DFT results

Q: What does HSE06 give for Be2Rb2O3 (I2_13)?
A: The E_form is -2.06 eV/atom.

Q: What does r2SCAN+U give for MnKF6 (C2/m)?
A: The E_form is -2.39 eV/atom.